| Compound | Space group | Case | Theory | Result | expt. |
|---|---|---|---|---|---|
| Mn5Si2Al | I4/mmm, #139 | on the lattice of Mn5Ga2Al | PBEsol | avg. NN distance r_NN 2.507 angstrom; average nearest-neighbor distance at the 12-coordinate Si site 2.540 angstrom | - |
| ordered Hf0.75Zr0.25S1.75Se0.25 | P3m1, #156 | Sn-for-Hf substitution (site 2 of 3), 1 in 12 | DD-r²SCANH | theoretical maximum gap around the Fermi energy 0.635 eV; theoretical HOMO-LUMO gap 0.635 eV | - |
| LiBaMnS3 | P2_1/m, #11 | - | r2SCAN | distance to the convex hull 29 meV per atom; cohesive energy (E_coh) 4.19 eV/atom; density 3.76 g cm⁻³ | - |
| interface of GaAsSb (25% Sb) with InGaAs (31.25% In) grown on InP(001) | - | - | HSE06 + spin-orbit coupling | conduction band lineup (In0.3125Ga0.6875As measured from GaAs0.75Sb0.25) -0.240 eV; valence band lineup (GaAs0.75Sb0.25 measured from In0.3125Ga0.6875As) 0.229 eV; theoretical band gap of GaAs0.75Sb0.25 0.600 eV; theoretical band gap of In0.3125Ga0.6875As 0.589 eV | - |
| RbBiCrCl6 | C2 | - | r²SCAN+U+rVV10 | magnitude of m_s(Cr) with SOC 3.45 μ_B; net spin magnetisation including spin-orbit coupling 3.99 μB per formula unit | - |
| orthorhombic tridymite (silica) | C222_1, #20 | -1% biaxial strain in the (100) plane | HSE06+BSE | binding energy of the lowest Q = 0 exciton 1.344 eV; index of refraction at 589 nm (excitons included) 1.548 | unstrained SiO2 (phase not stated): refractive index 1.55 (average index); unstrained SiO2 (α-quartz, P3121): exciton binding energy 0.6 eV (single crystal, approximate, absorption edge minus first exciton peak) |
| ZnNi2O4 | I41/a | at 300 K | r²SCAN+U | median free path ℓ of the phonons that carry heat 110 nm; thermal-conductivity-weighted median phonon group velocity 3.7 km s⁻¹; median relaxation time τ of the heat carriers 26 ps | - |
| Ta6W2Mo | C2/m | - | r2SCAN | N_5d(E_F) of Ta in states/(eV·Ta atom) 0.82; N_5d(E_F) of W in states/(eV·W atom) 0.50; N_4d(E_F) of Mo in states/(eV·Mo atom) 0.50 | - |
| GdPdBi | F-43m | - | r²SCAN0 | B_0 89 GPa | - |
| CuScSnTeSe2 | Cmcm | - | r2SCAN | 5p orbital population per Sn atom (occupied states) 1.7; 5s orbital population per Te atom (occupied states) 1.8; VBM-referenced center of mass of the occupied Te 5s partial DOS -11.63 eV; 5p orbital population per Te atom (occupied states) 4.6; VBM-referenced center of mass of the occupied Te 5p partial DOS -3.04 eV; 4p orbital population per Se atom (occupied states) 4.7 | - |
| V4RuIr3 | Pmc2_1, #26 | Ir-193 Mossbauer data | r2SCAN | mean isomer shift δ with respect to metallic iridium 1.30 mm/s | - |
| B5AlN4As2 | R3, #146 | - | GFN1-xTB (tight binding) | theoretical direct band gap 1.387 eV | - |